{"compound": "Nb5Pd", "space_group": "P4/mmm, #123", "method": "OFR2", "unit cell volume [Å³]": 103.4, "number of formula units Z": 1}
{"compound": "KMgSb", "space_group": "P4/nmm, #129", "method": "hybrid DFT (HSE06)", "unit cell volume (6 atoms) [Å³]": 191.9}
{"compound": "NbSiC", "space_group": "P4/nmm, #129", "method": "DFT (PBEsol)", "unit cell volume (Z = 2) [Å³]": 70.40}
{"compound": "Mg3SiSe4Br2", "space_group": "Pnma, #62", "method": "DFT (r2SCAN)", "unit cell volume [Å³]": 971.2, "number of atoms in the cell": 40}